DFT results

1. Na₂Ca₂N in P3̄m1, no. 164: r²SCAN+rVV10 unit cell volume 141.8 Å³, number of formula units Z 1, volume per atom 28.36 Å³
2. YScHfSe₅ in C2/m, no. 12: r²SCAN+rVV10 unit cell volume 822.4 Å³, number of atoms in the cell 32, volume per atom 25.70 Å³
3. Ga₃AlP₂Sb₂ in R3m, no. 160: PBE0 unit cell volume (hexagonal axes) 588.6 Å³, number of atoms in the cell 24
4. Au₂ClF₃ in P1̄, no. 2: rVV10 unit cell volume 220.4 Å³, number of atoms in the cell 12
5. Y₃CoScS₇ in P6₃, no. 173: SevenNet-0 (machine-learned potential) unit cell volume (24 atoms) 508.3 Å³, volume per atom 21.18 Å³
6. Sn4SOSeTe in Pm: rVV10 unit cell volume 225.0 Å³, number of formula units Z 1, volume per atom 28.13 Å³
7. PbSn₅Se₆ in C2/m, no. 12: r²SCAN+rVV10 unit cell volume 650.6 Å³, number of atoms in the cell 24
8. AsTeI in P3m1, no. 156: r²SCAN+rVV10 unit cell volume 95.67 Å³, number of atoms in the cell 3